Simulation summary

orthorhombic La₃CO₂ [Fddd, no. 70] / r²SCAN / wavelength of the dip in R(λ) 420 nm / R at the reflectance dip 14 %
V3FeRu4 [R-3m] / r²SCAN / wavelength of the dip in R(λ) 600 nm / R at the reflectance dip 60 %
CaTi2Pd9 [P4/mmm] / r²SCAN / wavelength of the dip in R(λ) 480 nm / R at the reflectance dip 54 %
Sc6Ir5Zn [Immm] / r²SCAN / wavelength of the dip in R(λ) 440 nm / R at the reflectance dip 32 %
hexagonal VRu₃ [P6₃/mmc, no. 194] / r²SCAN / wavelength of the dip in R(λ) 720 nm / R at the reflectance dip 64 %
monoclinic Sr₂CuIn₃ [Cm, no. 8] / r²SCAN / wavelength of the dip in R(λ) 400 nm / R at the reflectance dip 51 %
cubic Li₂AgSn [F4̄3m, no. 216] / r²SCAN / wavelength of the dip in R(λ) 530 nm / R at the reflectance dip 3 %
cubic Nb₄Ni₂N [Fd3̄m, no. 227] / r²SCAN / wavelength of the dip in R(λ) 450 nm / R at the reflectance dip 51 %
Ti4C3P [R-3m] / r²SCAN / wavelength of the dip in R(λ) 700 nm / R at the reflectance dip 45 %
orthorhombic Li₃TcH₆ [Pnnm, no. 58] / r²SCAN / wavelength of the dip in R(λ) 450 nm / R at the reflectance dip 19 %
tetragonal Ca₂Au₅Ge₂ [P4/mmm, no. 123] / r²SCAN / wavelength of the dip in R(λ) 600 nm / R at the reflectance dip 56 %
tetragonal ordered Mg₀.₅Zn₀.₅Cu [P4/mmm, no. 123] / r²SCAN / wavelength of the dip in R(λ) 560 nm / R at the reflectance dip 41 %
Zr2MoPt [P4/mmm] / r²SCAN / wavelength of the dip in R(λ) 630 nm / R at the reflectance dip 56 %
tetragonal ordered Ca₃Ga₀.₅Al₀.₅ [I4/mmm, no. 139] / r²SCAN / wavelength of the dip in R(λ) 420 nm / R at the reflectance dip 38 %
SrCu3Pd4O12 [Im-3] / r2SCAN+U / wavelength of the dip in R(λ) 740 nm / R at the reflectance dip 38 %
hexagonal NdPtIn [P6̄2m, no. 189] / r²SCAN / wavelength of the dip in R(λ) 420 nm / R at the reflectance dip 43 %